Calculated properties

HSE run on wurtzite-derived Mg2SbN3 (space group Cmc21), N on Sb's site finished: charge-state transition level (0/+) referenced to the VBM = 0.71 eV, charge-state transition level (0/+) under the CBM = 1.99 eV
HSE run on wurtzite ZnO (space group P6_3mc), complex formed by a Li dopant on a Zn site and an O vacancy finished: charge-state transition level (−/+) referenced to the VBM = 2.22 eV, charge-state transition level (−/+) under the CBM = 0.31 eV
HSE run on β-Ga2O3 (space group C2/m), Mg on Ga's site, site 4i at 0.34 0 0.19 (remark: further charges may be stable) finished: charge-state transition level (0/+) referenced to the VBM = 0.40 eV, charge-state transition level (0/+) under the CBM = 3.81 eV, charge-state transition level (−/0) referenced to the VBM = 0.81 eV, charge-state transition level (−/0) under the CBM = 3.40 eV [observed: Ga2O3 (β, C2/m): defect level above the valence band = 1.05 eV (for Mg, acceptor, peak specific to Mg doping, approximate, PICTS)]
r²SCAN with HSE06 band edges run on Ge3N4 (space group P31c), N vacancy, site 6c at 0.0 0.68 0.04 (remark: further charges may be stable) finished: charge-state transition level (0/+) referenced to the VBM = 1.85 eV, charge-state transition level (0/+) under the CBM = 1.94 eV, charge-state transition level (−/0) referenced to the VBM = 2.39 eV, charge-state transition level (−/0) under the CBM = 1.40 eV, charge-state transition level (2−/−) referenced to the VBM = 3.76 eV, charge-state transition level (2−/−) under the CBM = 0.04 eV
r²SCAN run on amorphous Hf0.1667Si0.1667O0.6667, Re dopant on a Hf site, mean over sites (remark: the same calculation in HSE06 failed its lab check; a learned potential made the glass) finished: charge-state transition level (2+/3+) referenced to the VBM = 0.57 eV, charge-state transition level (+/2+) referenced to the VBM = 1.54 eV, charge-state transition level (0/+) referenced to the VBM = 2.12 eV, charge-state transition level (−/0) referenced to the VBM = 3.25 eV, charge-state transition level (0/2+) referenced to the VBM = 1.83 eV
PBE0 run on α-quartz SiO2 (space group P3_221), complex formed by a Mg dopant on a Si site and a K interstitial (remark: the host may rearrange around Mg_Si–K_i(-3); Mg_Si–K_i(-3) may not be converged; at or just beyond a band edge in HSE06) finished: charge-state transition level (3−/−) referenced to the VBM = 8.27 eV, charge-state transition level (3−/−) under the CBM = 0.28 eV
HSE run on Ca5Ga6O14 (space group Cmc2_1), Mg dopant on a Ga site, site 8b at 0.24 0.1 0.27 finished: charge-state transition level (−/0) referenced to the VBM = 0.88 eV, charge-state transition level (−/0) under the CBM = 4.03 eV
HSE run on BaB2Se4 (space group Cccm), Br dopant on a Se site, site 8l at 0.25 0.89 0 finished: charge-state transition level (0/+) referenced to the VBM = 2.14 eV, charge-state transition level (0/+) under the CBM = 0.40 eV
HSE run on AgIn3P2Te2 (space group P-4m2), Ag-on-In antisite, site 1d at 0 0 0.5 (remark: further charges may be stable) finished: charge-state transition level (−/0) referenced to the VBM = 0.05 eV, charge-state transition level (−/0) under the CBM = 0.68 eV, charge-state transition level (2−/−) referenced to the VBM = 0.20 eV, charge-state transition level (2−/−) under the CBM = 0.52 eV
HSE run on Sr4SbAsO (space group I4mm), Ho dopant on a Sr site, site 4b at 0 0.5 0.16 (remark: 4f levels left out) finished: charge-state transition level (0/+) referenced to the VBM = 1.73 eV, charge-state transition level (0/+) under the CBM = 0.01 eV
HSE run on Bi4In2S9 (space group P-3c1), Sn dopant on a Bi site, site 4d at 1/3 2/3 0.02 finished: charge-state transition level (−/+) referenced to the VBM = 0.64 eV, charge-state transition level (−/+) under the CBM = 0.61 eV
r²SCAN with HSE06 band edges run on Sr2LaGaO5 (space group Fmmm), V on Ga's site finished: charge-state transition level (+/2+) referenced to the VBM = 2.43 eV, charge-state transition level (+/2+) under the CBM = 2.56 eV, charge-state transition level (0/+) referenced to the VBM = 3.16 eV, charge-state transition level (0/+) under the CBM = 1.83 eV, charge-state transition level (−/0) referenced to the VBM = 3.98 eV, charge-state transition level (−/0) under the CBM = 1.01 eV